Computed values

Crystal & Symmetry & Theory & Volume [Å³ per atom] \\
\hline
Ag2Be2SnS5 & C2 & r2SCAN+rVV10 & 19 \\